Crystal; Space group; Theory; Result
Sn3Ge5; No. 215; r2SCAN; "cell volume V 218.1 Å³; number of atoms in the cell 8"
ZnCP2; C2/m; r²SCAN+rVV10; "cell volume V 143.9 Å³; number of formula units Z 2; volume per atom 17.99 Å³"
Ge7Si; No. 156; PBE; "cell volume V (8 atoms) 187.5 Å³; volume per atom 23.44 Å³"
Zn2PtSc3; No. 164; PBEsol; "cell volume V 105.7 Å³; number of atoms in the cell 6"
Zn2Ag2ZrSr; No. 164; LDA; cell volume V (6 atoms) 122.8 Å³
NaLiZnSe2; Cm; r2SCAN; "cell volume V 208.9 Å³; number of atoms in the cell 10"
In2BP2As; No. 8; PBEsol; cell volume V (Z = 2) 247.9 Å³
HgAt2; No. 122; LDA; "cell volume V 492.3 Å³; number of atoms in the cell 12"